Computed values

* calcium rhodium gallium germanide CaRh3GaGe (No. 187): DFT-r2SCAN field gradient Vzz (Ga) -8.44 ×10²¹ V/m², field gradient's asymmetry (Ga) 0.00, quadrupole coupling size (Ga) 34.9 MHz, highest NQR line (Ga) 17.4 MHz, field gradient Vzz (Ge) -8.95 ×10²¹ V/m², field gradient's asymmetry (Ge) 0.00
* BeNa2SiO4 (No. 14), aluminum replacing beryllium: DD-RSH-CAM (remark: further charges may be stable) transition level above valence band (+1/0) 8.09 eV, transition level below conduction band (+1/0) 1.18 eV, transition level above valence band (0/-1) 8.57 eV, transition level below conduction band (0/-1) 0.71 eV
* MgSeO3·2H2O (No. 14), (001) face, O termination above OH: DFT-r2SCAN surface energy 0.32 J/m²
* GaInIr2Ca4N2 (No. 139): r²SCAN+SOC density of states within about 0.4 eV of the Fermi level 0.444 states/eV per atom
* magnesium lanthanum tin oxide MgLa2SnO6 (No. 148), [0001] axis strained uniaxially by +0.8%: DFT-PBEsol lowest optical phonon at the zone centre (negative if imaginary) -57.57 cm⁻¹, mean electronic relative permittivity 4.675, long-wavelength refractive index (mean over directions) 2.162, birefringence (extraordinary less ordinary index) -0.081
* holmium copper sulfide HoCuS2 (No. 62): DFT-r2SCAN field gradient Vzz (Cu) -3.03 ×10²¹ V/m², field gradient's asymmetry (Cu) 0.05, quadrupole coupling size (Cu) 16.1 MHz, highest NQR line (Cu) 8.06 MHz
* Ba5Ag2Au5 intermetallic (No. 12): DFT-r2SCAN formation energy -0.65 eV per atom
* IrSbSe (No. 29): DFT-r2SCAN formation energy -0.55 eV per atom
* Sr2Pt4BiSb3 (P-4m2): DFT-r2SCAN plasma frequency 3.95 eV, rms Fermi velocity 6.05 ×10⁵ m/s, resistivity times mean free path 21.3 ×10⁻¹⁶ Ω m², lowest plasma frequency 2.91 eV, highest plasma frequency 4.38 eV, resistivity times mean free path along best axis 16.9 ×10⁻¹⁶ Ω m²
* Co8Zn intermetallic (No. 139): DFT-r2SCAN states at the Fermi level per eV per atom of its element (Co 3d) 0.57, states at the Fermi level per eV per atom of its element (Zn 3d) 0.020
* yttrium magnesium rhodium arsenide Y2MgRh4As3 (No. 115): DFT-r2SCAN unscreened plasma energy of free electrons 3.20 eV, least unscreened plasma energy over polarisations 3.13 eV, lowest plasmon 18.04 eV, sunlight absorbed by an opaque piece 47 %, daylight through a 10 nm film 30 %, width of hyperbolic range 0.00 eV
* potassium gold zirconium telluride KAuZrTe3 (No. 11): r²SCAN+rVV10 field gradient Vzz (K) 0.66 ×10²¹ V/m², field gradient's asymmetry (K) 0.62, quadrupole coupling size (K) 0.968 MHz, highest NQR line (K) 0.514 MHz, field gradient Vzz (Zr) -4.65 ×10²¹ V/m², field gradient's asymmetry (Zr) 0.19
* Ba2Zn3Ga4Al intermetallic (No. 115): DFT-r2SCAN reflectance (450 nm) 56 %, reflectance (550 nm) 53 %, reflectance (633 nm) 53 %, reflectance (650 nm) 53 %
* Hf3Co4Ge2Si2 (Immm): DFT-r2SCAN site moments (Co) 0.62 μB
* magnesium tantalum oxide Mg3Ta2O8 (No. 15), negative charge carriers (e⁻): r²SCAN + SOC (remark: The electrons are so heavy that they may hop rather than move in bands, which the calculation assumes) Seebeck coefficient at 600 K (doping 1e+18 per cm³) -823 μV/K, Seebeck coefficient at 600 K (doping 1e+19 per cm³) -624 μV/K, Seebeck coefficient at 600 K (doping 1e+20 per cm³) -426 μV/K, Seebeck coefficient at 600 K (doping 1e+21 per cm³) -228 μV/K
* interfacial arsenic impurity on silicon lattice sites, TiSi(001) on Si(111), 1.95·10¹⁴ at./cm²: DFT-HSE06 (remark: an idealized interface; the same calculation in r2SCAN failed its lab check) electron barrier 0.23 eV, hole barrier 0.92 eV
* W2PdPtNi2 (P4mm): DFT-r2SCAN bulk modulus 261 GPa
* Sc2ZrRu3 intermetallic (No. 164), gap: HSE06: r²SCAN, with independent particles thickness for an optical density of 3 at 193 nm 38 nm, film's refractive index n at 193 nm 1.06, film's extinction coefficient k at 193 nm 2.90
* D022 InPd3: DFT-r2SCAN elastic Debye temperature 274.4 K
* Ti5CrFe4 intermetallic (No. 123): DFT-r2SCAN formation energy -0.16 eV per atom
* strontium scandium indium sulfide Sr2ScInS5 (No. 36), holes in the valence band: HSE06 + SOC Seebeck coefficient at 300 K (doping 1e+18 per cm³) 496 μV/K, Seebeck coefficient at 300 K (doping 1e+19 per cm³) 302 μV/K, Seebeck coefficient at 300 K (doping 1e+20 per cm³) 139 μV/K, Seebeck coefficient at 300 K (doping 1e+21 per cm³) 52 μV/K
* SrNH (No. 62), lithium replacing strontium: DD-RSH-CAM transition level above valence band (+1/-1) 1.09 eV, transition level below conduction band (+1/-1) 3.02 eV
* Ag2SiAs2 (No. 122): DFT-r2SCAN shear modulus 27.6 GPa, Young's modulus 74.2 GPa, Poisson ratio 0.34, density 6.35 g/cm³, hydrostatic bulk modulus 77.7 GPa, universal anisotropy index 0.50
* perovskite MnTlF3: r²SCAN+U rms displacement along one axis at 0 K (Tl) 0.045 Å, rms displacement along one axis at 0 K (Mn) 0.043 Å, rms displacement along one axis at 0 K (F) 0.076 Å